Q: What does r2SCAN give for intermetallic La₂In₅Sn (space group Pbam)?
A: The interband part of Im ε(ω) at a photon energy of 3 eV is 7.9 and the interband part of Im ε(ω) at a photon energy of 5 eV is 7.8.

Q: What does HSE06+D3 give for B₂C₈HgN₈ (space group P-3m1)?
A: The electron effective mass is 1.37 m_e.

Task: estimate the HSE06 result for potassium zinc chromium selenide (K₂Zn₂CrSe₄) (space group C2/m).
Answer: theoretical minimum direct band gap 3.13 eV

Q: What does r2SCAN+SOC give for electrons as charge carriers in 2H delafossite silver aluminate?
A: The Seebeck coefficient α for a doping density of 1e+18/cm³ at 600 K is -533 uV/K, the Seebeck coefficient α for a doping density of 1e+19/cm³ at 600 K is -337 uV/K and the Seebeck coefficient α for a doping density of 1e+20/cm³ at 600 K is -157 uV/K.